Laboratory data

- CeRu2Ge2: Sommerfeld coefficient (lab-measured) 20 mJ/(mol K²)
- Ce0.925La0.075Ru2Si2 (approximate critical composition): Sommerfeld coefficient (lab-measured) 600 mJ/(mol K²)
- UPt3 (P63/mmc, MgCd3 type): Sommerfeld coefficient (lab-measured) 420 mJ/(mol K²)
- TiB2: Sommerfeld coefficient (lab-measured) 1.08 mJ/(mol K²)